{"formula": "rocksalt NaCl", "xc": "PBE", "unit cell volume (8 atoms) [Å³]": 184.8}
{"formula": "monoclinic BiSb3W2O12", "sg": "No. 8", "xc": "PET-OMAD-S (machine-learned potential)", "unit cell volume (36 atoms) [Å³]": 491.9}